{"formula": "tetragonal KSe4S4", "sg": "I-4", "xc": "LDA", "volume of the unit cell [Å³]": 509.5, "number of formula units Z": 2}
{"formula": "monoclinic BiSc3SeO5", "sg": "P21/m", "xc": "r²SCAN", "volume of the unit cell [Å³]": 294.8, "number of atoms in the cell": 20}